According to SG4, cubic MgTiIrZn (space group F-43m, #216) has a unit-cell volume of 238.7 Å³ and a number of atoms in the cell of 16.
According to DFT (PBEsol), monoclinic W$_2$VSi$_3$ (space group Cm, #8) has a unit-cell volume of 166.2 Å³, a number of atoms in the cell of 12 and a volume per atom of 13.85 Å³.
According to HISS+SOC, tetragonal RbCuC$_2$ (space group P4/mmm, #123) has a unit-cell volume of 100.9 Å³ and a number of atoms in the cell of 4.
According to DFT (r2SCAN), monoclinic Zn$_2$(SeO$_4$)(TeO$_3$) (space group P2$_1$, #4) has a unit-cell volume (22 atoms) of 299.4 Å³.
At the DFT (r2SCAN) level, cubic Ra$_2$ZnSO$_6$ (space group Fm-3m, #225) shows a unit-cell volume of 511.5 Å³ and a number of formula units Z of 4.
At the r2SCAN+D4 level, triclinic AgCuCl$_4$ (space group P-1, #2) shows a unit-cell volume (Z = 1) of 134.4 Å³ and a volume per atom of 22.40 Å³.
At the DFT (PBEsol) level, monoclinic Sn$_2$ZnO$_3$ (space group C2/m, #12) shows a unit-cell volume of 384.1 Å³ and a number of formula units Z of 4.
At the DFT (r2SCAN) level, Mg2Zn2STe3 (space group R3m) shows a unit-cell volume (hexagonal axes) of 685.7 Å³ and a number of formula units Z of 3.
At the hybrid DFT (HSE06) level, La2Co2PbGe3Si2 (space group C2) shows a unit-cell volume (20 atoms) of 378.5 Å³ and a volume per atom of 18.92 Å³.
At the TPSS level, cubic NaBi$_2$ (space group Fd-3m, #227) shows a unit-cell volume (Z = 8) of 830.3 Å³.
According to CHGNet 0.3.0 (machine-learned potential), orthorhombic BaSrZnO$_3$ (space group Imm2, #44) has a unit-cell volume (12 atoms) of 202.0 Å³ and a volume per atom of 16.83 Å³.
According to DFT (r2SCAN), orthorhombic Sr$_2$Cu$_2$CdGe$_3$ (space group Amm2, #38) has a unit-cell volume of 348.2 Å³, a number of atoms in the cell of 16 and a volume per atom of 21.76 Å³.